Calculated properties

When hexagonal N (P6₃/mmc, #194) is calculated with r²SCAN+D3(BJ) (remark: doubtful: two programs disagree under rev-vdW-DF2), the unit cell volume is 80.42 Å³ and the number of atoms in the cell is 4. When tetragonal Ir₄ThCsSi₄ (P4/mmm, #123) is calculated with r2SCAN, the unit cell volume is 207.7 Å³, the number of atoms in the cell is 10 and the volume per atom is 20.77 Å³. When Li10N3Br (P-6m2) is calculated with HSE06, the unit cell volume (14 atoms) is 178.5 Å³. When tetragonal LiOH (P4/nmm, #129) is calculated with optB88-vdW, the cell volume (6 atoms) is 53.22 Å³ and the volume per atom is 8.870 Å³. When hexagonal AlGaSeS (P6₃mc, #186) is calculated with r2SCAN, the unit cell volume is 192.7 Å³ and the number of formula units Z is 2. We ran r2SCAN on tetragonal CuYSi (I4₁md, #109) and found that its unit cell volume (Z = 4) is 225.0 Å³. When trigonal WGeSi₂O₈ (P3m1, #156) is calculated with PET-OMAD-S (machine-learned potential), the unit cell volume (Z = 1) is 258.0 Å³. We ran PET-OMat-S (machine-learned potential) on Ge5S2Se2Te (C2/m) and found that its volume of the unit cell is 460.0 Å³ and its number of formula units Z is 2. We ran r2SCAN on orthorhombic Co₅Sc₁₂Te (Immm, #71) and found that its cell volume (Z = 2) is 703.4 Å³. When In3GaSb2Bi2 (Cm) is calculated with PBEsol, the unit cell volume is 553.9 Å³ and the number of atoms in the cell is 16. When RbNa5H6 (P-62m) is calculated with SevenNet-l3i5 (machine-learned potential), the unit cell volume is 199.3 Å³ and the number of formula units Z is 1. We ran PBEsol on CsZnAs (P63/mmc) and found that its cell volume is 179.3 Å³ and its number of formula units Z is 2. When tetragonal ZnLa₂BaS₅ (I4/mcm, #140) is calculated with PET-OMat-S (machine-learned potential), the cell volume V (Z = 4) is 885.0 Å³. We ran PBEsol on Zn6ZrO8 (Fm-3m) and found that its unit cell volume is 642.5 Å³ and its number of atoms in the cell is 60. We ran PBE+D4 on rock-salt NaH and found that its cell volume is 110.1 Å³, its number of atoms in the cell is 8 and its volume per atom is 13.76 Å³. When orthorhombic PbNbBa₂O₆ (Amm2, #38) is calculated with PBE, the cell volume (20 atoms) is 338.4 Å³ and the volume per atom is 16.92 Å³. When cubic Pb₃Sr (Pm3̄m, #221) is calculated with r2SCAN, the volume of the unit cell is 125.5 Å³, the number of formula units Z is 1 and the volume per atom is 31.38 Å³. We ran r²SCAN+U+rVV10 on triclinic Co₄(HPO₂Cl)(H₂PO₂)₃Cl₄·4H₂O (P1, #1) and found that its volume of the unit cell is 484.8 Å³, its number of atoms in the cell is 40 and its volume per atom is 12.12 Å³. When Sc2IrCo (Fm-3m) is calculated with PBEsol, the unit cell volume (16 atoms) is 248.0 Å³. When Ni5Pd3Au6Al2 (C2) is calculated with r2SCAN, the conventional cell volume is 458.1 Å³, the number of formula units Z is 2 and the volume per atom is 14.32 Å³. When C14 Os₂Y is calculated with vdW-DF3-opt2, the volume of the conventional unit cell is 213.7 Å³, the number of atoms in the cell is 12 and the volume per atom is 17.81 Å³. When orthorhombic FeMn₂Ge₂ (Pmma, #51) is calculated with r2SCAN, the volume of the unit cell (10 atoms) is 144.7 Å³. We ran r²SCAN+rVV10 on monoclinic C₁₂H₈FeMoN₂O₄ (P2₁/m, #11) and found that its cell volume (Z = 2) is 571.2 Å³. When trigonal CdGaCsCl₆ (P312, #149) is calculated with r2SCAN, the unit-cell volume (Z = 1) is 288.7 Å³ and the volume per atom is 32.08 Å³. When tetragonal ordered Ti₂Ge₀.₅Si₀.₅ (I422, #97) is calculated with r2SCAN, the unit-cell volume (12 atoms) is 189.4 Å³ and the volume per atom is 15.78 Å³. We ran r²SCAN+rVV10 on monoclinic BiPb₂KO₆ (C2/m, #12) and found that its volume of the conventional unit cell (20 atoms) is 388.8 Å³ and its volume per atom is 19.44 Å³. When PbPo (F-43m) is calculated with PBEsol, the cell volume is 394.8 Å³ and the number of formula units Z is 4. We ran r²SCAN+rVV10 on orthorhombic CrSeI (Pmmn, #59) and found that its unit-cell volume is 164.5 Å³ and its number of atoms in the cell is 6. We ran r2SCAN on Ba2YNbO6 (Fm-3m) and found that its conventional cell volume (40 atoms) is 605.6 Å³. When tetragonal Sn₂Pb₃S₃Se₂ (I4mm, #107) is calculated with PBEsol, the unit cell volume (Z = 2) is 519.6 Å³. We ran HISS on RuPdSi2 (Fm-3m) and found that its unit cell volume (Z = 4) is 206.3 Å³ and its volume per atom is 12.89 Å³. We ran PET-OMat-S+D3(BJ) (machine-learned potential) on monoclinic AlGa₂BN₄ (Pm, #6) and found that its volume of the unit cell is 77.74 Å³ and its number of atoms in the cell is 8.